We ran DFT (r2SCAN) on the (101) surface of SrAu2Al5 (Immm) and found that its surface energy γ is 1.0 J m⁻².

We ran r²SCAN+rVV10 on RbPbPSe4 (P21/m, no. 11) and found that its zz component of the Rb electric-field-gradient tensor in its principal axis system is 2.63 ×10²¹ V/m², its asymmetry parameter η of the Rb EFG tensor is 0.95, its Rb quadrupolar coupling constant CQ (absolute value) is 8.49 MHz, its highest NQR transition frequency for Rb is 4.85 MHz, its zz component of the Pb electric-field-gradient tensor in its principal axis system is 15.7 ×10²¹ V/m² and its asymmetry parameter η of the Pb EFG tensor is 0.36.

We ran rev-vdW-DF2 on W2S3Se (Cm, no. 8) ((100) plane strained biaxially by +2.4%) and found that its volume per atom is 19 Å³/atom.

When hole carriers in Tl2PbZrS4 (C2/c, no. 15) is calculated with HSE06 with spin–orbit coupling, the peak τ-scaled power factor σS²/τ at 300 K is 3.9 ×10¹⁰ W/(m K² s), the peak τ-scaled power factor σS²/τ at 600 K is 11 ×10¹⁰ W/(m K² s) and the peak τ-scaled power factor σS²/τ at 900 K is 22 ×10¹⁰ W/(m K² s).

When BeZnSi2P4 (I-42m, no. 121) is calculated with DFT (r2SCAN), the net magnetization is 0.0 μ_B/atom.

When In3SbSe2 (I4/mmm, no. 139) ([110] axis strained uniaxially by +2.4%) is calculated with DFT-PBEsol, the calculated Eg is 0.0 eV.

We ran optB86b-vdW on Zn substituting for Mg in MgRh3B (C2) (1 in 6) and found that its electronic density of states near the Fermi level (within about 0.4 eV) is 0.658 states/eV per atom.

We ran hybrid DFT (HSE06) on MgNiGeO4 (Imma, no. 74) and found that its calculated Eg is 4.2 eV.

We ran DFT (r2SCAN) on Ca3Ni2Ga4 (C2/m, no. 12) and found that its interband ε2 at 3 eV is 6.7 and its interband ε2 at 5 eV is 5.5.

We ran PBEsol+DMFT at 600 K with a fixed double counting on Ti2GaN MAX phase and found that its DMFT magnetic-ion character of the band-edge states (lesser of the two edge values, 0 if there is no gap or a broad band defines it) is 0.00 %.

When a lithium interstitial defect (Li_i) in zirconium pyrophosphate (ZrP2O7) (Pnnm, no. 58) is calculated with r²SCAN with HSE06 band edges (remark: further charges may be stable; The perfect crystal gains by a distortion that a defect or a carrier set off in another calculation, so it is probably unstable at 0 K, and these numbers are for the undistorted form), the number of unpaired electrons per defect of charge +1 is 0.00 and the number of unpaired electrons per defect of charge 0 is 1.

We ran DFT (r2SCAN) on a (010) slab of RbY(SeO3)Cl2 (P-1, no. 2) (O-terminated, with Cl beneath, from the bulk band edges) and found that its VBM depth below vacuum is 7.2 eV.

We ran r²SCAN+rVV10 on InSnSe (I4/mmm, no. 139) and found that its plasma energy is 5.61 eV, its Fermi velocity vF (rms) is 10.2 ×10⁵ m/s, its resistivity–mean free path product (ρλ) is 16.8 ×10⁻¹⁶ Ω m², its smallest intraband plasma frequency is 4.18 eV, its Drude plasma energy (maximum over directions) is 6.21 eV and its resistivity–mean free path product along the best axis is 13.6 ×10⁻¹⁶ Ω m².

When a scandium-on-copper antisite defect (Sc_Cu) in delafossite copper scandium oxide (R-3m, no. 166) is calculated with hybrid DFT (HSE06), the transition level ε(-2/-1) measured from the VBM is 3.37 eV and the transition level ε(-2/-1) measured down from the CBM is 0.23 eV.

When a selenium vacancy (V_Se) in Mg5Te4Se (P3m1, no. 156) (1b position, fractional coordinates 1/3, 2/3, 0.02) is calculated with DD-RSH-CAM, the transition level ε(0/+2) measured from the VBM is 2.26 eV and the transition level ε(0/+2) measured down from the CBM is 1.13 eV.

When LaCuGeF (P4/nmm, no. 129) is calculated with DFT (r2SCAN), the incompressibility is 98 GPa.

When K3Sr2OsO6 (C2/m, no. 12) is calculated with DFT (r2SCAN), the ΔEf is -2.0 eV/atom.

We ran DFT (r2SCAN) on η-carbide-type Zr4Pt2O and found that its orbital-resolved DOS at EF for Zr 4d (eV⁻¹ per Zr atom) is 1.10, its orbital-resolved DOS at EF for Pt 5d (eV⁻¹ per Pt atom) is 0.33 and its orbital-resolved DOS at EF for O 2p (eV⁻¹ per O atom) is 0.068.

When Ru3Pt3Ga (P1, no. 1) is calculated with DFT (r2SCAN), the volume per atom is 15 Å³/atom.

When a tin vacancy (V_Sn) in Ag2BeSnS4 (I-4, no. 82) (growth conditions giving the lowest defect formation energy) is calculated with r²SCAN with HSE06 band edges (remark: further charges may be stable), the formation energy at the VBM for charge state -4 is 10.02 eV.

When Cs2UO4 (I4/mmm) (at 300 K) is calculated with DFT (r2SCAN), the lattice thermal conductivity κL in the a direction is 5.1 W m⁻¹ K⁻¹, the LTC along the b-axis is 5.1 W m⁻¹ K⁻¹ and the lattice thermal conductivity along the c axis is 1.3 W m⁻¹ K⁻¹.

When MgPd5In4 (P4/mmm, no. 123) is calculated with DFT (r2SCAN), the incompressibility is 127 GPa.

We ran DFT (r2SCAN) on TlAgTeF6 (P3) and found that its average Bader volume of Tl is 27.9 Å^3, its average Bader volume of Ag is 24.2 Å^3, its average Bader volume of Te is 14.6 Å^3 and its average Bader volume of F is 14.5 Å^3.

We ran r²SCAN+rVV10 on AgMn(IO3)3 (P-1) and found that its ΔEf is -0.6 eV/atom.

When Na7LiO4 (P-43m, no. 215) is calculated with PBEsol+D3(BJ), the me* is 0.38 mₑ.

We ran r²SCAN+rVV10 on Ba4SeS3 (P2/m, no. 10) and found that its elastic constant C44 is 25.9 GPa, its elastic constant C55 is 25.7 GPa, its elastic constant C66 is 16.0 GPa, its elastic constant C15 is 0.7 GPa, its elastic constant C25 is -0.7 GPa and its elastic constant C35 is -0.2 GPa.

When a magnesium atom occupying a sodium lattice site (Mg_Na) in Suzuki-type Na6CdCl8 (growth conditions giving the lowest defect formation energy) is calculated with r²SCAN with HSE06 band edges (remark: further charges may be stable), the midgap formation energy is -0.14 eV.

When LaCuBi2 (P4/nmm, no. 129) is calculated with r²SCAN+rVV10, the color coordinate L* is 76, the redness (a*) is 2, the CIELAB b* is -4 and the chroma (C*ab) is 5.

When a neutral Cu-on-Ru antisite in RuCuAl6 (P2/m) (32-atom cell, from the pure elements) is calculated with DFT-PBEsol, the formation energy E_f is 0.8 eV.

When Pt4Cu15Au (P4/mmm, no. 123) is calculated with DFT (r2SCAN), the volume-normalized absorption cross section of a small nanosphere in water (400–700 nm) is 19 μm²/μm³ and the volume-normalized absorption cross section of a small nanosphere in water (700–1350 nm) is 4.1 μm²/μm³.

We ran DFT-PBEsol on CsLiSnBr2Cl4 (C2, no. 5) and found that its Voigt–Reuss–Hill shear modulus is 4.38 GPa, its isotropic Young's modulus in the Voigt–Reuss–Hill (VRH) scheme is 11.76 GPa, its max. Γ phonon freq. (computed cell) is 306.2 cm⁻¹, its ΔE_mix vs. P312 CsLiSnCl6 and P312 CsLiSnBr6 is -1.129 meV per atom, its Hill-averaged Poisson ratio is 0.344 and its vL (polycrystal) is 2.419 km/s.

When I-42m Ag2BaGeS4(100) on Fd-3m Ge(111) is calculated with r²SCAN+rVV10 with HSE06 band edges, the band offset VBM(Ag2BaGeS4) − VBM(Ge) is -0.825 eV and the band offset CBM(Ag2BaGeS4) − CBM(Ge) is 0.130 eV.